According to DFT-PBE, cubic V₃FeCo₂C (Fd-3m) (remark: another spin order may be lower) has a total magnetic moment of 1.43 μB per formula unit.

According to DFT-r2SCAN, monoclinic La₂Co₃RhPt₆ (C2/m) (remark: not the ground state) has a total magnetic moment of 7.45 μB per formula unit.